Calculated properties

Task: estimate the r2SCAN result for Ba2TiO4 (barium orthotitanate) [C2/m] (temperature: 200).
Answer: Γ_4ph/Γ_total of heat-carrying phonons at 200 K (r2SCAN, BTE) 19 %